Within r2SCAN+U, PtCrO₂ (R3̄m) is found to have a magnitude of the spin contribution to the chromium magnetic moment in the presence of SOC of 2.40 μB. Within r2SCAN+U, MnPaSbO6 (P-31c) is found to have a magnitude of the spin contribution to the manganese magnetic moment in the presence of SOC of 4.36 μB. Rb₃PuNb₂O₈ (P3̄m1) was studied in DFT (r2SCAN), where its magnitude of the spin contribution to the plutonium magnetic moment in the presence of SOC equals 4.23 μB and its total spin moment (SOC included) equals 4.86 μB per formula unit. Within DFT (r2SCAN), MgHf3Co8 (P3m1) is found to have a magnitude of the spin contribution to the hafnium magnetic moment in the presence of SOC of 0.31 μB and a total spin moment (SOC included) of 9.92 μB per formula unit. Within DFT (r2SCAN), BaBiPuO₆ (P3̄1c) is found to have a magnitude of the spin contribution to the plutonium magnetic moment in the presence of SOC of 1.09 μB. Within r2SCAN+rVV10, Ca₂Ag₃USe₆ (C2/m) is found to have a magnitude of the spin contribution to the uranium magnetic moment in the presence of SOC of 1.28 μB. Within DFT (r2SCAN), MoPt3 (I4/mmm) is found to have a magnitude of the spin contribution to the molybdenum magnetic moment in the presence of SOC of 0.42 μB and a total spin moment (SOC included) of 0.49 μB per formula unit. Within DFT (r2SCAN), Co₃Ni₁₂Pt (P4/mmm) is found to have a magnitude of the spin contribution to the cobalt magnetic moment in the presence of SOC of 2.06 μB, a magnitude of the spin contribution to the platinum magnetic moment in the presence of SOC of 0.30 μB and a total spin moment (SOC included) of 15.02 μB per formula unit. Within DFT (r2SCAN), Mg₁₄CoSn (P6̄m2) is found to have a magnitude of the spin contribution to the cobalt magnetic moment in the presence of SOC of 1.85 μB. MgNi₂TeO₆ (P2₁/c) was studied in r2SCAN+U, where its magnitude of the spin contribution to the nickel magnetic moment in the presence of SOC equals 1.68 μB. Within DFT (r2SCAN), W₃Cr₂ (P4/mmm) is found to have a magnitude of the spin contribution to the chromium magnetic moment in the presence of SOC of 0.24 μB and a total spin moment (SOC included) of 0.21 μB per formula unit. La₁₂Fe₆Sn (Im3̄) was studied in DFT (r2SCAN), where its magnitude of the spin contribution to the iron magnetic moment in the presence of SOC equals 2.31 μB. Within r2SCAN+rVV10, RbNaNpBr₆ (P3̄1c) is found to have a magnitude of the spin contribution to the neptunium magnetic moment in the presence of SOC of 2.82 μB and a total spin moment (SOC included) of 2.88 μB per formula unit. Within DFT (r2SCAN), NbMn₄Sn (F4̄3m) is found to have a magnitude of the spin contribution to the manganese magnetic moment in the presence of SOC of 2.75 μB. RbCeHg₂I₈ (P1̄) was studied in r2SCAN+U, where its magnitude of the spin contribution to the cerium magnetic moment in the presence of SOC equals 1.02 μB and its total spin moment (SOC included) equals 0.99 μB per formula unit. Within r2SCAN+rVV10, Tl₃MnHf₂Se₆ (C2/m) is found to have a magnitude of the spin contribution to the manganese magnetic moment in the presence of SOC of 4.34 μB and a total spin moment (SOC included) of 4.87 μB per formula unit. Within DFT (r2SCAN), Li₂USe₃ (C2/m) is found to have a magnitude of the spin contribution to the uranium magnetic moment in the presence of SOC of 1.88 μB and a total spin moment (SOC included) of 1.89 μB per formula unit. Cs₂AcUS₄ (P2/m) was studied in r2SCAN+rVV10, where its magnitude of the spin contribution to the uranium magnetic moment in the presence of SOC equals 2.44 μB and its total spin moment (SOC included) equals 2.89 μB per formula unit. Na₃CaEu₂BiSb₂ (Amm2) was studied in r2SCAN+rVV10, where its magnitude of the spin contribution to the europium magnetic moment in the presence of SOC equals 6.93 μB. Within r2SCAN+rVV10, K₃TlNp₂Te₆ (C2/m) is found to have a magnitude of the spin contribution to the neptunium magnetic moment in the presence of SOC of 3.11 μB and a magnitude of the spin contribution to the tellurium magnetic moment in the presence of SOC of 0.08 μB. AcMn3Ga4O12 (Im-3) was studied in r2SCAN+U, where its magnitude of the spin contribution to the manganese magnetic moment in the presence of SOC equals 3.38 μB. Within DFT (r2SCAN), YMgSn (P6̄2m) is found to have a magnitude of the spin contribution to the yttrium magnetic moment in the presence of SOC of 0.28 μB and a total spin moment (SOC included) of 0.86 μB per formula unit. ZnPd2AuO6 (Cmmm) was studied in DFT (r2SCAN), where its magnitude of the spin contribution to the palladium magnetic moment in the presence of SOC equals 0.22 μB. Within DFT (r2SCAN), WCoIr₂ (Amm2) is found to have a magnitude of the spin contribution to the cobalt magnetic moment in the presence of SOC of 1.59 μB. LaCuCmO₄ (I4mm) was studied in DFT (r2SCAN), where its magnitude of the spin contribution to the copper magnetic moment in the presence of SOC equals 0.41 μB and its Cm spin moment magnitude (with SOC) equals 6.10 μB. Within r2SCAN+U+rVV10, CsRbFeI₄ (P1̄) is found to have a magnitude of the spin contribution to the iron magnetic moment in the presence of SOC of 3.57 μB. Rb₂Mg₃PaF₁₂ (R3̄m) was studied in DFT (r2SCAN), where its magnitude of the spin contribution to the protactinium magnetic moment in the presence of SOC equals 0.76 μB and its total spin moment (SOC included) equals 0.92 μB per formula unit. SrFePu₂N₄ (Cmcm) was studied in DFT (r2SCAN), where its magnitude of the spin contribution to the iron magnetic moment in the presence of SOC equals 2.91 μB and its magnitude of the spin contribution to the plutonium magnetic moment in the presence of SOC equals 3.44 μB. Sc₂HfFe₉ (R3̄m) was studied in DFT (r2SCAN), where its magnitude of the spin contribution to the scandium magnetic moment in the presence of SOC equals 0.64 μB, its magnitude of the spin contribution to the hafnium magnetic moment in the presence of SOC equals 0.57 μB and its total spin moment (SOC included) equals 18.52 μB per formula unit. Sr2CmMoO6 (P21/c) was studied in r2SCAN+U, where its Cm spin moment magnitude (with SOC) equals 6.09 μB and its magnitude of the spin contribution to the molybdenum magnetic moment in the presence of SOC equals 0.53 μB. Within DFT (r2SCAN), VWPt₄ (P4/mmm) is found to have a magnitude of the spin contribution to the vanadium magnetic moment in the presence of SOC of 1.27 μB. In₂Pa₂S₅ (Cmce) was studied in r2SCAN+rVV10, where its magnitude of the spin contribution to the protactinium magnetic moment in the presence of SOC equals 0.68 μB and its total spin moment (SOC included) equals 1.85 μB per formula unit.